First-principles data

| compound | symmetry | method | result |
|---|---|---|---|
| Cd4MgSSe4 | Imm2 | WC | volume of the conventional unit cell 545.8 Å³; number of formula units Z 2 |
| intermetallic Gd3Ni2Pb | Pmmn | r²SCAN | volume of the conventional unit cell (Z = 2) 286.3 Å³ |
| titanium niobium silicide (Ti3NbSi4) | Pmmm | PET-OMAD-S (machine-learned potential) | volume of the conventional unit cell 116.4 Å³; number of atoms in the cell 8; volume per atom 14.55 Å³ |
| zirconium osmium platinum antimonide (Zr2OsPtSb2) | I-42d | PBE | volume of the conventional unit cell 521.8 Å³; number of atoms in the cell 24; volume per atom 21.74 Å³ |
| ordered In0.5Al0.5BP2 | I-42m | LAK | volume of the conventional unit cell 275.2 Å³; number of atoms in the cell 16; volume per atom 17.20 Å³ |
| C9H10O4 | P1 | r²SCAN+rVV10 | volume of the conventional unit cell (23 atoms) 196.2 Å³ |
| Nb2Ag | I4/mcm | PET-OMat-S (machine-learned potential) | volume of the conventional unit cell 222.6 Å³; number of atoms in the cell 12 |
| iridium nickel silicide (Ir3NiSi2) | Ibam | r²SCAN | volume of the conventional unit cell (Z = 4) 342.9 Å³ |